compound  symmetry  case  method  remark  result
LaRuSn intermetallic  #129  -  PBEsol+DMFT  -  highest long-lived on-site d-electron moment in the paramagnetic (PM) phase 0.096 Bohr magnetons; largest instantaneous d-shell moment m_inst 1.488 Bohr magnetons; m*/m_band 1.074
CoAu4Ni2Cu  P4mm  -  PBEsol+DMFT  -  highest long-lived on-site d-electron moment in the paramagnetic (PM) phase 1.721 Bohr magnetons; largest instantaneous d-shell moment m_inst 1.901 Bohr magnetons
Sr₂Cu₃O₅ (strontium copper oxide)  #71  (001)-plane biaxial strain: -2.25%  PBEsol+DMFT  -  highest long-lived on-site d-electron moment in the paramagnetic (PM) phase 0.741 Bohr magnetons; largest instantaneous d-shell moment m_inst 0.944 Bohr magnetons
BaMnGe (barium manganese germanide)  #129  -  PBEsol+DMFT  -  highest long-lived on-site d-electron moment in the paramagnetic (PM) phase 2.669 Bohr magnetons; largest instantaneous d-shell moment m_inst 3.070 Bohr magnetons
barium nickelate (BaNiO₃)  #186  -  PBEsol+DMFT  -  highest long-lived on-site d-electron moment in the paramagnetic (PM) phase 0.036 Bohr magnetons; largest instantaneous d-shell moment m_inst 1.182 Bohr magnetons
CrPd6Zn  Pmmm  -  PBEsol+DMFT  -  highest long-lived on-site d-electron moment in the paramagnetic (PM) phase 4.096 Bohr magnetons; largest instantaneous d-shell moment m_inst 4.223 Bohr magnetons
ZrTi₂N₃ (zirconium titanium nitride)  #123  -  PBEsol+DMFT  -  highest long-lived on-site d-electron moment in the paramagnetic (PM) phase 0.173 Bohr magnetons; largest instantaneous d-shell moment m_inst 1.482 Bohr magnetons; m*/m_band 1.185
Mn₅Ir₄ intermetallic  #139  -  PBEsol+DMFT  not the ground state  highest long-lived on-site d-electron moment in the paramagnetic (PM) phase 2.133 Bohr magnetons; largest instantaneous d-shell moment m_inst 2.830 Bohr magnetons
defect chalcopyrite manganese gallium selenide  -  -0.5% [001] uniaxial strain  PBEsol+DMFT  -  highest long-lived on-site d-electron moment in the paramagnetic (PM) phase 4.810 Bohr magnetons; largest instantaneous d-shell moment m_inst 4.830 Bohr magnetons
manganese gallate (MnGa₂O₄)  #12  (010) facet, 6.0-Å-thick slab  PBEsol+DMFT  not the ground state  highest long-lived on-site d-electron moment in the paramagnetic (PM) phase 4.853 Bohr magnetons; largest instantaneous d-shell moment m_inst 4.868 Bohr magnetons
Co2Au3In2Bi  Pmm2  at 8 GPa  PBEsol+DMFT  -  highest long-lived on-site d-electron moment in the paramagnetic (PM) phase 0.854 Bohr magnetons; largest instantaneous d-shell moment m_inst 1.558 Bohr magnetons; m*/m_band 2.367
dicobalt trisulfide (Co₂S₃)  #167  -  PBEsol+DMFT  -  highest long-lived on-site d-electron moment in the paramagnetic (PM) phase 0.077 Bohr magnetons; largest instantaneous d-shell moment m_inst 1.324 Bohr magnetons; m*/m_band 1.214
CrFe₅Ni intermetallic  #160  -  PBEsol+DMFT  -  highest long-lived on-site d-electron moment in the paramagnetic (PM) phase 1.182 Bohr magnetons; largest instantaneous d-shell moment m_inst 2.115 Bohr magnetons; m*/m_band 2.116
TiSn₂S₆ (titanium tin sulfide)  #148  -  PBEsol+DMFT  -  highest long-lived on-site d-electron moment in the paramagnetic (PM) phase 0.000 Bohr magnetons; largest instantaneous d-shell moment m_inst 1.384 Bohr magnetons
LaRuMnSi2  C2  -  PBEsol+DMFT  -  highest long-lived on-site d-electron moment in the paramagnetic (PM) phase 2.953 Bohr magnetons; largest instantaneous d-shell moment m_inst 3.255 Bohr magnetons
CoNi₅ intermetallic  #189  fixed CoPd₅ cell  PBEsol+DMFT  -  highest long-lived on-site d-electron moment in the paramagnetic (PM) phase 1.774 Bohr magnetons; largest instantaneous d-shell moment m_inst 1.952 Bohr magnetons